DFT results

crystal & symmetry & functional & result \\
\hline
trigonal In$_{5}$GaP$_{3}$Sb$_{3}$ & P3m1 & SG4 & unit-cell volume (12 atoms) 344.5 Å³ \\
tetragonal Ni$_{4}$InSn$_{2}$Sb & I4/mmm & r²SCAN & unit-cell volume 283.3 Å³; number of formula units Z 2; volume per atom 17.71 Å³ \\
monoclinic MgVAsO$_{2}$F$_{8}$ & Cm & r²SCAN+D3(BJ) & conventional cell volume (26 atoms) 359.9 Å³ \\
Mo2W6Cr & Immm & r²SCAN+rVV10 & volume of the unit cell 275.0 Å³; number of atoms in the cell 18; volume per atom 15.28 Å³ \\
tetragonal Cs$_{2}$LiGaI$_{6}$ & P4/mmm & GGA-PBEsol & unit cell volume 382.8 Å³; number of atoms in the cell 10 \\
monoclinic Hg$_{2}$PCl$_{2}$ & C2/m & r²SCAN+rVV10 & unit cell volume (20 atoms) 471.2 Å³; volume per atom 23.56 Å³ \\
rhombohedral FeZnSn$_{2}$O$_{6}$ & R3 & GGA-PBEsol & volume of the unit cell (hexagonal axes) 344.8 Å³; number of atoms in the cell 30; volume per atom 11.49 Å³ \\
orthorhombic Ge$_{2}$As$_{2}$O & Cmc2$_{1}$ & optB86b-vdW & unit-cell volume (20 atoms) 420.8 Å³; volume per atom 21.04 Å³ \\
triclinic ordered MgSn$_{0.25}$Ge$_{0.25}$Si$_{0.5}$N$_{2}$ & P1 & PET-MAD-S 1.6 (machine-learned potential) & volume of the unit cell 187.2 Å³; number of atoms in the cell 16 \\
Rb2Zn2O3 & C2/m & r²SCAN & cell volume 229.5 Å³; number of atoms in the cell 14 \\
rhombohedral PbBiFeTiO$_{6}$ & R3 & r²SCAN+U & unit-cell volume (hexagonal axes) 380.4 Å³; number of atoms in the cell 30; volume per atom 12.68 Å³ \\
rhombohedral CrWN$_{2}$ & R$\bar{3}$m & r²SCAN & unit-cell volume (hexagonal axes, 36 atoms) 378.0 Å³; volume per atom 10.50 Å³ \\